Simulation summary

formula; symmetry; method; result
C4H8CdCl2N8; P2_1/c; r2SCAN+rVV10; "m* of holes at 3° from the c-axis 1.4 m_e; m*h,b 3.4 m_e; mh at 3° to the (100) plane normal 8.8 m_e"
OF2 (oxygen difluoride); Pnma; r2SCAN+rVV10; "m*h,b 2.6 m_e; hole effective mass along [100] 13 m_e; effective hole mass along the crystallographic c axis 16 m_e"
CaHgF5; C2/c; DFT-r2SCAN; "effective hole mass along the crystallographic c axis 1.6 m_e; m*h,b 5.3 m_e"
Tl3B3Se10; P-1; DFT-r2SCAN; "hole effective mass at 13° from [1−10] 1.2 m_e; hole effective mass at 28° from [110] 2.2 m_e; m* of holes at 8° from the c-axis 3.3 m_e"
K4Mn3Cl10; I4/mmm; r2SCAN+U+rVV10; "m* of holes parallel to the (001) plane 7.3 m_e; effective hole mass along the crystallographic c axis 3.9 m_e"
K3La2DyTe6; C2/m; r2SCAN+rVV10; "hole effective mass along [100] 0.52 m_e; m*h,b 0.52 m_e; effective mass of holes along c* 2.4 m_e"
NaTi2(P2O7)2; P1; r2SCAN+U; "effective hole mass along a direction 3° from the a axis 9.3 m_e; mh* (3° from b*) 44 m_e"
Ba3P4O13 (barium tetrapolyphosphate); P-1; DFT-r2SCAN; "m* of holes at 10° from the c-axis 7.1 m_e; effective hole mass along a direction 9° from the a axis 32 m_e"
Li4Ho3SbSe8; R-3m; DFT-r2SCAN; "m* of holes parallel to the (001) plane 0.50 m_e; effective hole mass along the crystallographic c axis 0.94 m_e"
Ge2P2S6; P2_1/c; DFT-r2SCAN; "mh at 17° to the (100) plane normal 0.69 m_e; m* of holes at 17° from the c-axis 3.2 m_e; m*h,b 3.8 m_e"
LiVN2; I-42d; DFT-r2SCAN; "m* of holes parallel to the (001) plane 1.6 m_e; effective hole mass along the crystallographic c axis 2.1 m_e"
KPb2Br5; I4/mcm; r2SCAN+rVV10; "m* of holes parallel to the (001) plane 2.1 m_e; effective hole mass along the crystallographic c axis 2.5 m_e"
ordered BaTe0.25Se0.75; I4/mmm; r2SCAN+rVV10; "m* of holes parallel to the (001) plane 0.66 m_e; effective hole mass along the crystallographic c axis 0.98 m_e"
Li4CrNbW2O12; P1; r2SCAN+U; "effective hole mass along a direction 9 degrees from the crystallographic b axis 4.2 m_e; effective hole mass along a direction 9° from the a axis 9.3 m_e"
chalcopyrite AgGaS2; I-42d; DFT-r2SCAN; "m* of holes parallel to the (001) plane 1.3 m_e; effective hole mass along the crystallographic c axis 0.71 m_e"
ScIn2AlO6; R3; DFT-r2SCAN; "m* of holes parallel to the (001) plane 3.1 m_e; effective hole mass along the crystallographic c axis 4.2 m_e"
K5LiBr6; C2/m; r2SCAN+rVV10; "mh* along [101] 2.8 m_e; m*h,b 3.5 m_e; mh* along [10−1] 3.5 m_e"
Pb2CuNpO8; C2/m; DFT-r2SCAN; "m*h,b 2.6 m_e; hole effective mass at 9° from [101] 2.7 m_e; hole effective mass at 14° from [10−1] 6.9 m_e"
Rb2LaBiTe4; P2/m; r2SCAN+rVV10; "m*h,b 0.41 m_e; mh at 4° to the (100) plane normal 1.6 m_e; m* of holes at 4° from the c-axis 3.4 m_e"
LaCu(SO4)2; P-3m1; DFT-r2SCAN; m* of holes parallel to the (001) plane 33 m_e
C12H13Cl3O; P2_1; r2SCAN+rVV10; "hole effective mass at 7° from [101] 24 m_e; m*h,b 36 m_e; hole effective mass at 12° from [10−1] 49 m_e"
CrSn2V3(PO4)6; P1; r2SCAN+U; "mh at 7° to the (100) plane normal 25 m_e; hole effective mass at 17° from [01−1] 40 m_e"
Cs2Al2Si3O10; Fdd2; DFT-r2SCAN; "effective hole mass along the crystallographic c axis 1.9 m_e; m*h,b 12 m_e; hole effective mass along [100] 14 m_e"
Tl2CeMgSe4; P2/m; r2SCAN+rVV10; "m* of holes at 6° from the normal to (001) 0.32 m_e; effective hole mass along a direction 6° from the a axis 1.7 m_e; m*h,b 1.7 m_e"